DFT results

formula & symmetry & system & method & lowest optical-branch frequency at the BZ center (negative for an imaginary mode) [cm^-1] \\
\hline
CaPd₃B & P4mm & - & PET-OMat-S (machine-learned potential) & 104.7 \\
GdNiAs & P63/mmc & on the lattice of LaNiAs & r2SCAN meta-GGA & 70.38 \\